Within PBEsol interface line-up with HSE06 oxide band edges, the TiN metal gate on 2.75 nm of HfO2 over 0.4 nm of SiO2 with 1 scandium atom(s) in the capping plane and with 3 oxygen-plane and 4 contact-plane sites vacant is found to have a metal gate EWF of 4.25 eV.